r²SCAN run on LaYMg2Au4 intermetallic (R-3m) finished: lanthanum 5d occupation number per atom = 2.5, mean energy of the filled lanthanum 5d states measured from the Fermi level = -2.38 eV, lanthanum 4f occupation number per atom = 0.2, mean energy of the filled lanthanum 4f states measured from the Fermi level = -2.35 eV, yttrium 4d occupation number per atom = 2.4, mean energy of the filled yttrium 4d states measured from the Fermi level = -2.76 eV
r²SCAN run on Ta3MnFe8 (R3m) finished: tantalum 5d occupation number per atom = 4.1, mean energy of the filled tantalum 5d states measured from the Fermi level = -2.73 eV, manganese 3d occupation number per atom = 5.6, mean energy of the filled manganese 3d states measured from the Fermi level = -2.53 eV, iron 3d occupation number per atom = 6.8, mean energy of the filled iron 3d states measured from the Fermi level = -2.68 eV
r²SCAN run on LaSc5 (R32) finished: lanthanum 5d occupation number per atom = 3.1, mean energy of the filled lanthanum 5d states measured from the Fermi level = -1.17 eV, lanthanum 4f occupation number per atom = 0.1, mean energy of the filled lanthanum 4f states measured from the Fermi level = -0.47 eV, scandium 3d occupation number per atom = 1.8, mean energy of the filled scandium 3d states measured from the Fermi level = -0.81 eV
r²SCAN+U run on Fe3 O16 P4 (P21/c) finished: iron 3d occupation number per atom = 5.6, mean energy of the filled iron 3d states measured from the Fermi level = -5.87 eV, phosphorus 3p occupation number per atom = 1.0, mean energy of the filled phosphorus 3p states measured from the Fermi level = -5.06 eV, oxygen 2p occupation number per atom = 5.0, mean energy of the filled oxygen 2p states measured from the Fermi level = -2.97 eV
r²SCAN run on barium iridium boride (BaIr2B2) (I4/mmm) finished: barium 5p occupation number per atom = 6.0, mean energy of the filled barium 5p states measured from the Fermi level = -13.75 eV, iridium 5d occupation number per atom = 7.9, mean energy of the filled iridium 5d states measured from the Fermi level = -3.85 eV, boron 2p occupation number per atom = 2.6, mean energy of the filled boron 2p states measured from the Fermi level = -4.24 eV
r²SCAN+rVV10 run on Rb2KAg3Bi2 intermetallic (R-3m) finished: rubidium 4p occupation number per atom = 6.0, occupied Rb 4p band center relative to the valence band maximum = -11.61 eV, potassium 3p occupation number per atom = 6.0, occupied K 3p band center relative to the valence band maximum = -14.89 eV, silver 4d occupation number per atom = 9.9, occupied Ag 4d band center relative to the valence band maximum = -3.90 eV
r²SCAN run on Ca2NbIr3 intermetallic (P63/mmc) finished: niobium 4d occupation number per atom = 4.3, mean energy of the filled niobium 4d states measured from the Fermi level = -2.72 eV, iridium 5d occupation number per atom = 8.2, mean energy of the filled iridium 5d states measured from the Fermi level = -2.69 eV
r²SCAN run on Ta4Nb5In intermetallic (P4/mmm) finished: tantalum 5d occupation number per atom = 3.9, mean energy of the filled tantalum 5d states measured from the Fermi level = -1.66 eV, niobium 4d occupation number per atom = 4.3, mean energy of the filled niobium 4d states measured from the Fermi level = -1.77 eV, indium 5s occupation number per atom = 1.0, mean energy of the filled indium 5s states measured from the Fermi level = -6.41 eV
r²SCAN run on La2Ir4InGa3 (P-4m2) finished: gallium 4p occupation number per atom = 2.1, mean energy of the filled gallium 4p states measured from the Fermi level = -3.32 eV
r²SCAN run on Sr2Ag4Zn3Sn (P-4m2) finished: tin 5p occupation number per atom = 3.7, mean energy of the filled tin 5p states measured from the Fermi level = -2.53 eV
r²SCAN run on Al3 Cl1 Na4 O24 Si9 (P1) finished: chlorine 3p occupation number per atom = 5.8, occupied Cl 3p band center relative to the valence band maximum = -0.30 eV
r²SCAN run on La2Ru intermetallic (Pnma) finished: lanthanum 5d occupation number per atom = 2.2, mean energy of the filled lanthanum 5d states measured from the Fermi level = -1.74 eV, lanthanum 4f occupation number per atom = 0.2, mean energy of the filled lanthanum 4f states measured from the Fermi level = -1.77 eV, ruthenium 4d occupation number per atom = 7.3, mean energy of the filled ruthenium 4d states measured from the Fermi level = -2.02 eV
r²SCAN+rVV10 run on Cl1 Np1 Se2 Tl1 (P21/m) finished: selenium 4p occupation number per atom = 4.4, occupied Se 4p band center relative to the valence band maximum = -1.78 eV, chlorine 3p occupation number per atom = 5.3, occupied Cl 3p band center relative to the valence band maximum = -2.92 eV
r²SCAN+U run on lutetium manganese oxide (Lu2Mn2O7) (Fd-3m) finished: oxygen 2p occupation number per atom = 4.9, occupied O 2p band center relative to the valence band maximum = -2.61 eV
r²SCAN+rVV10 run on thorium telluride (Th7Te12) (P-6) finished: thorium 6d occupation number per atom = 2.6, thorium 5f occupation number per atom = 0.6, mean energy of the filled thorium 5f states measured from the Fermi level = -2.51 eV, tellurium 5s occupation number per atom = 1.7, mean energy of the filled tellurium 5s states measured from the Fermi level = -12.02 eV, tellurium 5p occupation number per atom = 4.3
r²SCAN run on Mg2PtCu intermetallic (I-4m2) finished: platinum 5d occupation number per atom = 9.4, mean energy of the filled platinum 5d states measured from the Fermi level = -3.29 eV, copper 3d occupation number per atom = 9.8, mean energy of the filled copper 3d states measured from the Fermi level = -2.86 eV